Simulation summary

r2SCAN meta-GGA gives aluminum dissolved at low concentration in calcium iridate (Cmcm, No. 63) (remark: it replaces Ir) a solution energy at the solubility limit of 0.63 eV and a ΔV of -5.5 Å³ per solute atom.
r2SCAN meta-GGA predicts that copper dissolved at low concentration in SrAl₄ (I4/mmm, No. 139) (remark: it replaces Al) has a solution energy at the solubility limit of -0.08 eV, a ΔV of -11.1 Å³ per solute atom and a strongest solute–vacancy binding energy among neighboring sites of -0.21 eV.